DFT results

BaRaCaWO6 (#216)
functional: DFT-r2SCAN
conventional cell volume: 604.3 Å³
number of formula units Z: 4
volume per atom: 15.11 Å³

Cu3Al (I4/mmm)
functional: DFT-HSE06
conventional cell volume (Z = 2): 99.75 Å³

Nb5Ge3 (#140)
functional: PBE+D3
conventional cell volume (32 atoms): 520.6 Å³

InAl2GaO6 (#146)
functional: DFT-PBE
conventional cell volume (hexagonal axes, 30 atoms): 300.0 Å³
volume per atom: 10.00 Å³

YAB (YAl3(BO3)4) (R32)
functional: r²SCANh
conventional cell volume (hexagonal axes): 535.8 Å³
number of formula units Z: 3

Al2CS (#122)
functional: PET-OMat-S+D3(BJ) (machine-learned potential)
conventional cell volume: 241.3 Å³
number of formula units Z: 4
volume per atom: 15.08 Å³

MgSc2SeSTe2 (#1)
functional: r²SCAN+SOC
conventional cell volume (Z = 1): 228.1 Å³

TiW2Ge2 (#127)
functional: DFT-PBEsol
conventional cell volume: 153.1 Å³
number of atoms in the cell: 10

W2V3 (#69)
functional: DFT-r2SCAN
conventional cell volume (20 atoms): 287.3 Å³

Al2Cu (#164)
functional: EAM (force field)
remark: doubtful: it relaxed to a cell whose proportions differ from the given one's by over 8%
conventional cell volume: 45.47 Å³
number of atoms in the cell: 3

Zn2PS4 (#121)
functional: WC
conventional cell volume: 276.9 Å³
number of formula units Z: 2
volume per atom: 19.78 Å³

CsNa2BO3 (Pmmn)
functional: DFT-r2SCAN
conventional cell volume (14 atoms): 201.0 Å³
volume per atom: 14.36 Å³

Ba2LaNa3O6 (P4/mmm)
functional: DFT-PBEsol
conventional cell volume: 213.7 Å³
number of atoms in the cell: 12

TiS2 (titanium disulphide) (#137)
functional: GFN1-xTB (tight binding)
remark: doubtful
conventional cell volume: 102.3 Å³
number of atoms in the cell: 6

NaZr2BiTe2 (#166)
functional: DFT-HSE06
conventional cell volume (hexagonal axes, 18 atoms): 500.1 Å³
volume per atom: 27.78 Å³

MgAu2In (#225)
functional: TM
conventional cell volume (16 atoms): 291.9 Å³

U2SO3Cl4 (#160)
functional: r²SCAN+D3(BJ)
conventional cell volume (hexagonal axes, Z = 3): 652.1 Å³

CH3Cl3Sn (#62)
functional: r²SCAN+rVV10
conventional cell volume: 610.2 Å³
number of atoms in the cell: 32

Ca(BH4)2 (calcium tetrahydroborate) (#111)
functional: DFT-r2SCAN
conventional cell volume: 104.8 Å³
number of atoms in the cell: 11

VS2H (R3m)
functional: rev-vdW-DF2
conventional cell volume (hexagonal axes): 157.0 Å³
number of formula units Z: 3

PbMg2SeTe2 (#156)
functional: DFT-PBEsol
conventional cell volume (Z = 1): 205.1 Å³
volume per atom: 34.18 Å³

GaS (gallium monosulfide) (#166)
functional: DFT (LDA)
conventional cell volume (hexagonal axes): 250.0 Å³
number of atoms in the cell: 12

Pb3C2Ge (#44)
functional: PBE+D3
conventional cell volume (Z = 2): 275.1 Å³

PdCu4Al2 (R-3m)
functional: DFT-r2SCAN
conventional cell volume (hexagonal axes): 266.5 Å³
number of formula units Z: 3